First-principles data

B incorporated on the Sn sublattice in antiperovskite SnSr₃O was studied in r2SCAN+rVV10 with HSE06 band edges, where its unpaired electrons (charge 0) equals 1 and its unpaired electrons (charge -1) equals 0.00. AlFe₄Ge in Pmc2₁, no. 26 was studied in DFT-r2SCAN, where its site moments (Al) equals -0.09 μB and its site moments (Ge) equals -0.07 μB. Within DFT-PBEsol, AlTl₈ in I4/mmm, no. 139 is found to have a density of states within about 0.2 eV of the Fermi level of 0.455 states/eV per atom, a shear modulus (Hill average) of 6.76 GPa, a Young's modulus (Hill average) of 19.14 GPa, an elastic constant C11 of 40.84 GPa, an elastic constant C12 of 37.68 GPa and an elastic constant C13 of 34.58 GPa. amorphous Fe₅₆Ni₂₇B₁₇ was studied in DFT-r2SCAN (remark: a learned potential made the glass), where its density equals 7.714 g/cm³, its mean coordination equals 12.105, its mean bond length equals 2.469 Å and its formation energy equals 0.015 eV/atom.